* SnMgLi2Se4 in I-4: DFT-r2SCAN volume of the unit cell (Z = 2) 413.3 Å³, volume per atom 25.83 Å³
* antiperovskite ZnNi3C: DFT-PBEsol cell volume V 51.48 Å³, number of formula units Z 1
* PtNbSe4 in P2/m: PBE+D3(BJ) volume of the unit cell 127.6 Å³, number of atoms in the cell 6
* K2CdZnP2 in Ibam: r²SCAN+rVV10 conventional cell volume (24 atoms) 566.6 Å³
* MoLa6O12 in R-3: DFT-r2SCAN cell volume (hexagonal axes) 912.0 Å³, number of formula units Z 3
* VPdCsF6 in Imma: r²SCAN+U unit cell volume 600.5 Å³, number of atoms in the cell 36
* B2 ZnAu: vdW-DF-cx unit cell volume 30.21 Å³, number of atoms in the cell 2, volume per atom 15.11 Å³
* alpha-MgPd3: DFT-r2SCAN cell volume 243.0 Å³, number of formula units Z 4
* NaH (sodium hydride) in Fm-3m: AM05 cell volume (8 atoms) 113.7 Å³
* SnIn2Cd3O8 in Cm: DFT-PBE unit cell volume 422.2 Å³, number of atoms in the cell 28
* Ga12FeSc4 in Im-3m: DFT-r2SCAN unit cell volume (Z = 2) 566.8 Å³
* RhNb in P4/mmm: DFT-PBEsol unit cell volume (Z = 1) 30.66 Å³, volume per atom 15.33 Å³
* CuAgP2S6 in C2/c: DFT-r2SCAN unit cell volume 846.0 Å³, number of formula units Z 4
* K2NaAlH5 in Cm: DFT-r2SCAN unit-cell volume (72 atoms) 1069 Å³
* Mn5ZrSi8O24 in P4/nbm: r²SCAN+U conventional cell volume (Z = 2) 817.8 Å³
* CsRb2Fe2F7 in I4/mmm: PBE+U volume of the unit cell 420.0 Å³, number of formula units Z 2, volume per atom 17.50 Å³
* GaInZnGeAs4 in Pc: DFT-HSE06 unit-cell volume 385.9 Å³, number of formula units Z 2, volume per atom 24.12 Å³
* PdSrO3 in P6_322: DFT (LDA) cell volume V (Z = 2) 145.1 Å³, volume per atom 14.51 Å³
* orthorhombic ZnSiN2 in Pna21: DFT-r2SCAN volume of the conventional unit cell 164.7 Å³, number of atoms in the cell 16, volume per atom 10.29 Å³
* Mg2NCl (magnesium nitride chloride) in P6_3/mmc: PET-OMat-S (machine-learned potential) volume of the unit cell 114.5 Å³, number of atoms in the cell 8
* SrCu2Ga in R-3m: MACE-MPA-0 (machine-learned potential) unit cell volume (hexagonal axes, 12 atoms) 259.6 Å³
* NiLi4SbO6 in C2: r²SCAN+U volume of the unit cell (24 atoms) 216.5 Å³
* Ba(OH)2·H2O in Pm: r²SCAN+rVV10 volume of the conventional unit cell 75.04 Å³, number of formula units Z 1, volume per atom 9.380 Å³
* HfGaAuO3 in P2_1/c: DFT-r2SCAN unit cell volume 640.8 Å³, number of atoms in the cell 48